AM05 gives Li4Cl2IBr (space group I-4) a CBM effective mass of 0.46 m_e.